PBEsol gives Zr₃NaO₆ in #8 a cell volume of 253.4 Å³ and a number of atoms in the cell of 20.